Calculated properties

When orthorhombic Ag<sub>3</sub>PdLa<sub>2</sub> in Pmm2 is calculated with r²SCAN, the ε<sub>2</sub> at 0.5 eV excluding the intraband (Drude) term is 48, the ε<sub>2</sub> at 0.75 eV excluding the intraband (Drude) term is 44, the ε<sub>2</sub> at 1 eV excluding the intraband (Drude) term is 38, the ε<sub>2</sub> at 1.25 eV excluding the intraband (Drude) term is 29, the ε<sub>2</sub> at 1.5 eV excluding the intraband (Drude) term is 17 and the ε<sub>2</sub> at 2 eV excluding the intraband (Drude) term is 9.5.
When Sc4Rh3Ag in P4/mmm is calculated with r²SCAN, the ε<sub>2</sub> at 0.5 eV excluding the intraband (Drude) term is 63, the ε<sub>2</sub> at 0.75 eV excluding the intraband (Drude) term is 49, the ε<sub>2</sub> at 1 eV excluding the intraband (Drude) term is 33, the ε<sub>2</sub> at 1.25 eV excluding the intraband (Drude) term is 23, the ε<sub>2</sub> at 1.5 eV excluding the intraband (Drude) term is 16 and the ε<sub>2</sub> at 2 eV excluding the intraband (Drude) term is 8.4.
When monoclinic PdLaCaGe<sub>2</sub> in C2/m is calculated with r²SCAN, the ε<sub>2</sub> at 3 eV excluding the intraband (Drude) term is 10 and the ε<sub>2</sub> at 5 eV excluding the intraband (Drude) term is 7.7.
When rhombohedral Al<sub>7</sub>Au<sub>3</sub>Sm in R-3c is calculated with r²SCAN, the ε<sub>2</sub> at 0.5 eV excluding the intraband (Drude) term is 21, the ε<sub>2</sub> at 0.75 eV excluding the intraband (Drude) term is 18, the ε<sub>2</sub> at 1 eV excluding the intraband (Drude) term is 28, the ε<sub>2</sub> at 1.25 eV excluding the intraband (Drude) term is 31, the ε<sub>2</sub> at 1.5 eV excluding the intraband (Drude) term is 29 and the ε<sub>2</sub> at 2 eV excluding the intraband (Drude) term is 32.
When tetragonal Ir<sub>2</sub>Hf<sub>2</sub>Y in I4/mmm is calculated with r²SCAN, the ε<sub>2</sub> at 3 eV excluding the intraband (Drude) term is 12 and the ε<sub>2</sub> at 5 eV excluding the intraband (Drude) term is 11.
We ran r²SCAN on hexagonal Ni<sub>2</sub>Mg in P6<sub>3</sub>/mmc and found that its ε<sub>2</sub> at 0.5 eV excluding the intraband (Drude) term is 95, its ε<sub>2</sub> at 0.75 eV excluding the intraband (Drude) term is 58, its ε<sub>2</sub> at 1 eV excluding the intraband (Drude) term is 36, its ε<sub>2</sub> at 1.25 eV excluding the intraband (Drude) term is 27, its ε<sub>2</sub> at 1.5 eV excluding the intraband (Drude) term is 23 and its ε<sub>2</sub> at 2 eV excluding the intraband (Drude) term is 20.
When cubic RhCeNaH<sub>6</sub> in F-43m is calculated with r²SCAN, the ε<sub>2</sub> at 0.5 eV excluding the intraband (Drude) term is 20, the ε<sub>2</sub> at 0.75 eV excluding the intraband (Drude) term is 5.0, the ε<sub>2</sub> at 1 eV excluding the intraband (Drude) term is 8.9, the ε<sub>2</sub> at 1.25 eV excluding the intraband (Drude) term is 5.6, the ε<sub>2</sub> at 1.5 eV excluding the intraband (Drude) term is 3.5 and the ε<sub>2</sub> at 2 eV excluding the intraband (Drude) term is 2.7.
When monoclinic GaNiBa in P2<sub>1</sub>/c is calculated with r²SCAN, the ε<sub>2</sub> at 0.5 eV excluding the intraband (Drude) term is 53, the ε<sub>2</sub> at 0.75 eV excluding the intraband (Drude) term is 33, the ε<sub>2</sub> at 1 eV excluding the intraband (Drude) term is 25, the ε<sub>2</sub> at 1.25 eV excluding the intraband (Drude) term is 20, the ε<sub>2</sub> at 1.5 eV excluding the intraband (Drude) term is 17 and the ε<sub>2</sub> at 2 eV excluding the intraband (Drude) term is 12.
We ran r²SCAN on tetragonal Ag<sub>2</sub>Ca<sub>5</sub>Ge in I4/mcm and found that its ε<sub>2</sub> at 3 eV excluding the intraband (Drude) term is 6.1 and its ε<sub>2</sub> at 5 eV excluding the intraband (Drude) term is 3.4.
We ran r²SCAN on orthorhombic Ag<sub>4</sub>MgSc in Cmmm and found that its ε<sub>2</sub> at 0.5 eV excluding the intraband (Drude) term is 51, its ε<sub>2</sub> at 0.75 eV excluding the intraband (Drude) term is 26, its ε<sub>2</sub> at 1 eV excluding the intraband (Drude) term is 16, its ε<sub>2</sub> at 1.25 eV excluding the intraband (Drude) term is 15, its ε<sub>2</sub> at 1.5 eV excluding the intraband (Drude) term is 15 and its ε<sub>2</sub> at 2 eV excluding the intraband (Drude) term is 14.
We ran r²SCAN on monoclinic La<sub>6</sub>ON<sub>5</sub> in C2/m and found that its ε<sub>2</sub> at 3 eV excluding the intraband (Drude) term is 3.0 and its ε<sub>2</sub> at 5 eV excluding the intraband (Drude) term is 5.5.
We ran r²SCAN on V6AlSn in Pm-3 and found that its ε<sub>2</sub> at 3 eV excluding the intraband (Drude) term is 20 and its ε<sub>2</sub> at 5 eV excluding the intraband (Drude) term is 8.5.
When Y6Pt5Cu in Immm is calculated with r²SCAN, the ε<sub>2</sub> at 0.5 eV excluding the intraband (Drude) term is 62, the ε<sub>2</sub> at 0.75 eV excluding the intraband (Drude) term is 20, the ε<sub>2</sub> at 1 eV excluding the intraband (Drude) term is 9.9, the ε<sub>2</sub> at 1.25 eV excluding the intraband (Drude) term is 7.3, the ε<sub>2</sub> at 1.5 eV excluding the intraband (Drude) term is 7.7 and the ε<sub>2</sub> at 2 eV excluding the intraband (Drude) term is 8.6.
We ran r²SCAN on Ba5Au4Zn in P4/mmm and found that its ε<sub>2</sub> at 3 eV excluding the intraband (Drude) term is 2.1 and its ε<sub>2</sub> at 5 eV excluding the intraband (Drude) term is 4.9.
We ran r²SCAN on tetragonal Ni<sub>4</sub>TiP<sub>2</sub> in P4<sub>2</sub>/mnm and found that its ε<sub>2</sub> at 3 eV excluding the intraband (Drude) term is 14 and its ε<sub>2</sub> at 5 eV excluding the intraband (Drude) term is 7.3.
When Mg2RhHg2 in I4/mmm is calculated with r²SCAN, the ε<sub>2</sub> at 3 eV excluding the intraband (Drude) term is 11 and the ε<sub>2</sub> at 5 eV excluding the intraband (Drude) term is 3.8.
When tetragonal Cu<sub>3</sub>RuCa<sub>2</sub>Ge<sub>4</sub> in P-4m2 is calculated with r²SCAN, the ε<sub>2</sub> at 0.5 eV excluding the intraband (Drude) term is 50, the ε<sub>2</sub> at 0.75 eV excluding the intraband (Drude) term is 28, the ε<sub>2</sub> at 1 eV excluding the intraband (Drude) term is 29, the ε<sub>2</sub> at 1.25 eV excluding the intraband (Drude) term is 37, the ε<sub>2</sub> at 1.5 eV excluding the intraband (Drude) term is 23 and the ε<sub>2</sub> at 2 eV excluding the intraband (Drude) term is 12.
When Ba3NiSn4 in Pmmn is calculated with r²SCAN, the ε<sub>2</sub> at 0.5 eV excluding the intraband (Drude) term is 31, the ε<sub>2</sub> at 0.75 eV excluding the intraband (Drude) term is 21, the ε<sub>2</sub> at 1 eV excluding the intraband (Drude) term is 18, the ε<sub>2</sub> at 1.25 eV excluding the intraband (Drude) term is 18, the ε<sub>2</sub> at 1.5 eV excluding the intraband (Drude) term is 17 and the ε<sub>2</sub> at 2 eV excluding the intraband (Drude) term is 11.
We ran r²SCAN on LaNi6Sn6 in Immm and found that its ε<sub>2</sub> at 0.5 eV excluding the intraband (Drude) term is 63, its ε<sub>2</sub> at 0.75 eV excluding the intraband (Drude) term is 39, its ε<sub>2</sub> at 1 eV excluding the intraband (Drude) term is 38, its ε<sub>2</sub> at 1.25 eV excluding the intraband (Drude) term is 27, its ε<sub>2</sub> at 1.5 eV excluding the intraband (Drude) term is 21 and its ε<sub>2</sub> at 2 eV excluding the intraband (Drude) term is 19.
When monoclinic Ag<sub>5</sub>Rh<sub>2</sub>Ba<sub>4</sub> in P2/m is calculated with r²SCAN, the ε<sub>2</sub> at 3 eV excluding the intraband (Drude) term is 9.3 and the ε<sub>2</sub> at 5 eV excluding the intraband (Drude) term is 3.7.
We ran r²SCAN on orthorhombic IrMg<sub>4</sub>Ca in Pmma and found that its ε<sub>2</sub> at 0.5 eV excluding the intraband (Drude) term is 99, its ε<sub>2</sub> at 0.75 eV excluding the intraband (Drude) term is 55, its ε<sub>2</sub> at 1 eV excluding the intraband (Drude) term is 37, its ε<sub>2</sub> at 1.25 eV excluding the intraband (Drude) term is 28, its ε<sub>2</sub> at 1.5 eV excluding the intraband (Drude) term is 19 and its ε<sub>2</sub> at 2 eV excluding the intraband (Drude) term is 10.
When monoclinic Ni<sub>2</sub>La in C2/m is calculated with r²SCAN, the ε<sub>2</sub> at 0.5 eV excluding the intraband (Drude) term is 61, the ε<sub>2</sub> at 0.75 eV excluding the intraband (Drude) term is 44, the ε<sub>2</sub> at 1 eV excluding the intraband (Drude) term is 35, the ε<sub>2</sub> at 1.25 eV excluding the intraband (Drude) term is 30, the ε<sub>2</sub> at 1.5 eV excluding the intraband (Drude) term is 26 and the ε<sub>2</sub> at 2 eV excluding the intraband (Drude) term is 22.
We ran r²SCAN on hexagonal Ti<sub>10</sub>Ge<sub>3</sub>As<sub>3</sub> in P-62m and found that its ε<sub>2</sub> at 3 eV excluding the intraband (Drude) term is 11 and its ε<sub>2</sub> at 5 eV excluding the intraband (Drude) term is 11.
We ran r²SCAN on monoclinic Y<sub>4</sub>PTeS<sub>2</sub> in P2/m and found that its ε<sub>2</sub> at 3 eV excluding the intraband (Drude) term is 4.0 and its ε<sub>2</sub> at 5 eV excluding the intraband (Drude) term is 7.6.
When hexagonal Ti4AuN2S in P-6m2, #187 is calculated with r²SCAN, the ε<sub>2</sub> at 3 eV excluding the intraband (Drude) term is 10 and the ε<sub>2</sub> at 5 eV excluding the intraband (Drude) term is 9.9.
We ran r²SCAN on tetragonal In<sub>4</sub>AuPt<sub>3</sub>Sr<sub>2</sub> in P-4m2 and found that its ε<sub>2</sub> at 0.5 eV excluding the intraband (Drude) term is 69, its ε<sub>2</sub> at 0.75 eV excluding the intraband (Drude) term is 58, its ε<sub>2</sub> at 1 eV excluding the intraband (Drude) term is 34, its ε<sub>2</sub> at 1.25 eV excluding the intraband (Drude) term is 29, its ε<sub>2</sub> at 1.5 eV excluding the intraband (Drude) term is 22 and its ε<sub>2</sub> at 2 eV excluding the intraband (Drude) term is 14.
We ran r²SCAN on rhombohedral Zn<sub>2</sub>Au<sub>4</sub>MgSr in R-3m and found that its ε<sub>2</sub> at 3 eV excluding the intraband (Drude) term is 9.3 and its ε<sub>2</sub> at 5 eV excluding the intraband (Drude) term is 3.5.
We ran r²SCAN on hexagonal GaV<sub>4</sub>C<sub>2</sub>Sb in P-6m2 and found that its ε<sub>2</sub> at 0.5 eV excluding the intraband (Drude) term is 53, its ε<sub>2</sub> at 0.75 eV excluding the intraband (Drude) term is 57, its ε<sub>2</sub> at 1 eV excluding the intraband (Drude) term is 60, its ε<sub>2</sub> at 1.25 eV excluding the intraband (Drude) term is 34, its ε<sub>2</sub> at 1.5 eV excluding the intraband (Drude) term is 24 and its ε<sub>2</sub> at 2 eV excluding the intraband (Drude) term is 21.
When Co5Ir in Cmmm is calculated with r²SCAN, the ε<sub>2</sub> at 3 eV excluding the intraband (Drude) term is 19 and the ε<sub>2</sub> at 5 eV excluding the intraband (Drude) term is 5.7.
We ran r²SCAN on tetragonal Ni<sub>9</sub>Ge<sub>2</sub>As in P4/mmm and found that its ε<sub>2</sub> at 0.5 eV excluding the intraband (Drude) term is 27, its ε<sub>2</sub> at 0.75 eV excluding the intraband (Drude) term is 28, its ε<sub>2</sub> at 1 eV excluding the intraband (Drude) term is 47, its ε<sub>2</sub> at 1.25 eV excluding the intraband (Drude) term is 75, its ε<sub>2</sub> at 1.5 eV excluding the intraband (Drude) term is 59 and its ε<sub>2</sub> at 2 eV excluding the intraband (Drude) term is 25.
We ran r²SCAN on cubic GaFeCo<sub>2</sub> in Fm-3m and found that its ε<sub>2</sub> at 3 eV excluding the intraband (Drude) term is 15 and its ε<sub>2</sub> at 5 eV excluding the intraband (Drude) term is 6.2.
When tetragonal In<sub>2</sub>Mg<sub>6</sub>Sr in P4/mmm is calculated with r²SCAN, the ε<sub>2</sub> at 0.5 eV excluding the intraband (Drude) term is 67, the ε<sub>2</sub> at 0.75 eV excluding the intraband (Drude) term is 48, the ε<sub>2</sub> at 1 eV excluding the intraband (Drude) term is 33, the ε<sub>2</sub> at 1.25 eV excluding the intraband (Drude) term is 41, the ε<sub>2</sub> at 1.5 eV excluding the intraband (Drude) term is 33 and the ε<sub>2</sub> at 2 eV excluding the intraband (Drude) term is 19.